Computed values

GGA-PBEsol run on YAlO3 in No. 167 finished: unit cell volume (hexagonal axes) = 301.4 Å³, number of formula units Z = 6